r2SCAN predicts that Ra₃BaO₄ (P6̄m2, No. 187) has a total magnetic moment per formula unit of 0.00 μB.
r2SCAN+rVV10 predicts that CdInSbSe (R3m, No. 160) has a total magnetic moment per formula unit of 0.00 μB.